Calculated properties

| compound | space group | theory | cohesive energy by diffusion Monte Carlo [eV per atom] |
|---|---|---|---|
| CaAl2Si2-type BaMg₂As₂ | P3̄m1 | diffusion Monte Carlo on cohesion (with LDA's fixed nodes) | 3.29 |
| Si3B22C4 | Cm | diffusion Monte Carlo on cohesion (with LDA's fixed nodes) | 6.13 |